Calculated properties

InSe₄Sn₂ (110) (space group I4̄2d), 3.5 Å slab
functional: DFT-r2SCAN
computed band gap Eg: 0.0 eV

HgPb₂Te₄Zn (space group P2/m)
functional: DFT-HSE06
computed band gap Eg: 0.0 eV

Ba₃Fe₂O₈ (space group C2/m)
functional: DFT-HSE06
computed band gap Eg: 1.6 eV

C₁₂H₁₄I₆N₂ (space group P1̄)
functional: DFT-HSE06
computed band gap Eg: 1.9 eV

K2BaCd2S4 (space group C2/m)
functional: PBEsol+D3(BJ)
computed band gap Eg: 1.7 eV

PdNi2Al3 (space group P4/mmm), (101) surface, 11.1 Å film
functional: HISS
computed band gap Eg: 0.0 eV

ordered Ta₀.₆₂₅Nb₀.₃₇₅ (space group P4/mmm)
functional: DFT-r2SCAN
computed band gap Eg: 0.0 eV

CsUVO6 (space group P21/c)
functional: DFT-HSE06
computed band gap Eg: 3.9 eV